First-principles data

With r2SCAN, we obtain for Hf4SiC2P in P-6m2 an energy above hull (E_hull) of 81 meV/atom, a cohesive energy per atom of 7.13 eV per atom, a total DOS at the Fermi energy of 0.31 per eV per atom, a Sommerfeld parameter γ from the bare DOS at EF of 5.92 mJ/(mol K²), a crystallographic density Dx of 10.79 g cm⁻³ and a ΔEf with SOC of -1.036 eV per atom.
With r2SCAN, we obtain for the Sr-Ag-Ga compound Sr8AgGa2 in Cm, #8 an energy above hull (E_hull) of 87 meV/atom, a cohesive energy per atom of 2.24 eV per atom, a total DOS at the Fermi energy of 0.71 per eV per atom, a Sommerfeld parameter γ from the bare DOS at EF of 18.4 mJ/(mol K²) and a crystallographic density Dx of 3.37 g cm⁻³.
With PET-OMAD-S (machine-learned potential), we obtain for the Pd-Al-Sn compound Pd2Al3Sn in Pn-3m, #224 a coefficient of linear expansion at 300 K averaged over the three principal axes of 8.138 ppm/K, an average Grüneisen parameter at 300 K of 1.207, an isobaric heat capacity at 300 K of 140.46 J/(mol K) and a standard entropy at 298.15 K of 185.70 J/(mol K).
With r²SCAN+rVV10, we obtain for HfSbSe4 in C2/m, #12 an energy above hull (E_hull) of 48 meV/atom, a cohesive energy per atom of 4.23 eV per atom, a total DOS at the Fermi energy of 0.33 per eV per atom, a Sommerfeld parameter γ from the bare DOS at EF of 4.68 mJ/(mol K²), a crystallographic density Dx of 6.48 g cm⁻³ and a ΔEf with SOC of -0.845 eV per atom.
With PBEsol+DMFT, we obtain for the Ta-Co-Ni-Al compound TaCoNi2Al4 in P4/mmm, #123 an electronic heat capacity coefficient of 19.712 mJ/(mol K²).
Calculations on the tantalum iron nitride Ta3FeN in Cmcm, #63 with r2SCAN yield an energy above hull (E_hull) of 74 meV/atom, a cohesive energy per atom of 7.27 eV per atom, a total DOS at the Fermi energy of 0.57 per eV per atom, a Sommerfeld parameter γ from the bare DOS at EF of 6.65 mJ/(mol K²), a crystallographic density Dx of 14.77 g cm⁻³ and a ΔEf with SOC of -0.609 eV per atom.
With r²SCAN+rVV10, we obtain for Y2SiTe in R-3m an energy above hull (E_hull) of 17 meV/atom, a cohesive energy per atom of 5.31 eV per atom, a total DOS at the Fermi energy of 0.12 per eV per atom, a Sommerfeld parameter γ from the bare DOS at EF of 1.12 mJ/(mol K²), a crystallographic density Dx of 5.08 g cm⁻³ and a ΔEf with SOC of -1.306 eV per atom.
Calculations on the molybdenum vanadium carbide Mo2V2C3 in R3m, #160 (P = 4 GPa) with PBEsol+DMFT yield an electronic heat capacity coefficient of 11.529 mJ/(mol K²).
Calculations on ErNiB4 in I4/mmm with r2SCAN yield an energy above hull (E_hull) of 0.0 meV/atom, a total DOS at the Fermi energy of 0.27 per eV per atom, a Sommerfeld parameter γ from the bare DOS at EF of 3.84 mJ/(mol K²) and a crystallographic density Dx of 7.59 g cm⁻³.
Calculations on CrMn7La2Ca6O24 in P-1, #2 with r²SCAN+U yield an energy above hull (E_hull) of 10 meV/atom, a total DOS at the Fermi energy of 0.07 per eV per atom, a Sommerfeld parameter γ from the bare DOS at EF of 6.8 mJ/(mol K²) and a crystallographic density Dx of 5.16 g cm⁻³.
Calculations on a-AlLaYON (37.3 at.% Al, 3.5 at.% La, 2.6 at.% Y, 39.6 at.% O and 17 at.% N) with r²SCAN+rVV10 (remark: a learned potential made the glass) yield a vibrational contribution to the entropy at 300 K of 1.73 k_B per atom and a zero-point energy (ZPE) of 86.9 meV/atom.
With r2SCAN, we obtain for the Ti-Mn compound TiMn3 in Cm, #8 a cohesive energy per atom of 3.67 eV per atom, a total DOS at the Fermi energy of 0.60 per eV per atom, a Sommerfeld parameter γ from the bare DOS at EF of 5.64 mJ/(mol K²) and a crystallographic density Dx of 6.25 g cm⁻³.
With PBEsol+DMFT, we obtain for a (100) slab of scandium iron silicide ScFeSi in P4/nmm, #129 (5.8 Å thick film) an electronic heat capacity coefficient of 13.788 mJ/(mol K²).
With r²SCAN, quasi-harmonic to first order, at constant pressure, with the electrons' part, if any, we obtain for the calcium ruthenium carbide CaRu2C2 in Fddd, #70 a heat capacity at constant pressure at 300 K (r2SCAN) of 101.5 J/(mol K).
With r²SCAN+U, we obtain for the americium titanium oxide Am2TiO4 in I4/mmm, #139 an energy above hull (E_hull) of 3 meV/atom, a total DOS at the Fermi energy of 0.23 per eV per atom, a Sommerfeld parameter γ from the bare DOS at EF of 3.78 mJ/(mol K²), a crystallographic density Dx of 10.54 g cm⁻³ and a ΔEf with SOC of -3.200 eV per atom.
With r2SCAN, we obtain for Ca8PtIn2 in C2/m an energy above hull (E_hull) of 47 meV/atom, a cohesive energy per atom of 2.94 eV per atom, a total DOS at the Fermi energy of 0.77 per eV per atom, a Sommerfeld parameter γ from the bare DOS at EF of 20.0 mJ/(mol K²), a crystallographic density Dx of 3.57 g cm⁻³ and a ΔEf with SOC of -0.466 eV per atom.